compound; space group; functional; result
Nb6TlIn; Pm-3, no. 200; PET-OMat-S (machine-learned potential); "unit-cell volume 153.3 Å³; number of atoms in the cell 8"
CaDyAlO4; I4mm, no. 107; r2SCAN; cell volume V (Z = 2) 155.8 Å³
Ba2EuPoO6; C2/m, no. 12; r2SCAN; "unit cell volume 666.0 Å³; number of atoms in the cell 40; volume per atom 16.65 Å³"
CaMg2F6; C2/m, no. 12; r2SCAN; cell volume V (Z = 2) 234.9 Å³
Mn3Ir; Pm-3m; SevenNet-0 (machine-learned potential); "volume of the unit cell (4 atoms) 47.93 Å³; volume per atom 11.98 Å³"
MgAuAl2; Cmcm, no. 63; r2SCAN; cell volume V (16 atoms) 286.9 Å³
AgHgScI6; P312, no. 149; r2SCAN+rVV10; unit cell volume (Z = 1) 316.1 Å³
Gd6As2PSb3; C2/m; PBEsol; "cell volume V 634.7 Å³; number of atoms in the cell 24; volume per atom 26.45 Å³"
CaHfGe2Se6; R3, no. 146; HSE06+D3; "unit-cell volume (hexagonal axes) 747.0 Å³; number of formula units Z 3"
MnPtO4; P21/c; r2SCAN; "cell volume V 119.3 Å³; number of formula units Z 2; volume per atom 9.940 Å³"
TaRuN2; Pmm2, no. 25; PBEsol; unit cell volume (Z = 1) 42.51 Å³
LiZrAu4; F-43m, no. 216; PBEsol; "volume of the unit cell 447.7 Å³; number of atoms in the cell 24"
ZrPtNiGa; P-6m2, no. 187; PET-OMat-S (machine-learned potential); unit-cell volume (8 atoms) 129.9 Å³
Zn2Ni3In; R-3m, no. 166; r2SCAN; "cell volume V (hexagonal axes) 254.2 Å³; number of formula units Z 3"
Eu(TeO3)Cl; Pnma; r2SCAN; "volume of the unit cell 488.6 Å³; number of atoms in the cell 24"
beta-SrCN2; -; LAK; "unit cell volume (hexagonal axes) 209.0 Å³; number of atoms in the cell 12"
Ag2PdO2; Immm, no. 71; PBE+D3; "unit cell volume 135.8 Å³; number of atoms in the cell 10"
Rb2AgRhF6; Fm-3m, no. 225; r2SCAN; "unit-cell volume 653.3 Å³; number of atoms in the cell 40"
Mn3Co2NiPb6; Cmmm, no. 65; MACE-MPA-0 (machine-learned potential); "unit cell volume (24 atoms) 494.6 Å³; volume per atom 20.61 Å³"
ordered Cs0.5Rb0.5TcCl3; Fm-3m, no. 225; r2SCAN+rVV10; "cell volume 1116 Å³; number of atoms in the cell 40"
FeSi-type CoSi; -; PBE; "cell volume V (8 atoms) 86.73 Å³; volume per atom 10.84 Å³"
BaSr3S2H4; Cm; PBEsol; "volume of the unit cell 430.5 Å³; number of formula units Z 2"
P4S5; P21/m, no. 11; r2SCAN; "unit cell volume 450.0 Å³; number of formula units Z 2"
CaPtO3; Cmcm; PBEsol; unit cell volume (Z = 4) 226.6 Å³
Mo3Cr3Si2; R32, no. 155; PBE; unit-cell volume (hexagonal axes, Z = 3) 318.6 Å³
AlB3P3As; Pm, no. 6; GFN1-xTB (tight binding); "conventional cell volume 115.8 Å³; number of atoms in the cell 8"
Ca3La3As2PS3; Cm, no. 8; PET-MAD-S 1.6 (machine-learned potential); unit cell volume (24 atoms) 636.6 Å³
ZnCu; R-3m; PET-OMAD-S (machine-learned potential); "cell volume V (hexagonal axes) 73.86 Å³; number of atoms in the cell 6; volume per atom 12.31 Å³"
GeSiH2F6; R3m, no. 160; rev-vdW-DF2; "volume of the unit cell (hexagonal axes) 471.0 Å³; number of formula units Z 3"
ThCoSn4; Cmcm, no. 63; r2SCAN; unit cell volume (24 atoms) 561.5 Å³
Ti4BN3; Pm-3m, no. 221; r2SCAN; "unit cell volume 78.96 Å³; number of formula units Z 1; volume per atom 9.870 Å³"
K3RbF8; Immm; PET-MAD-S 1.6 (machine-learned potential); "unit cell volume 410.2 Å³; number of formula units Z 2"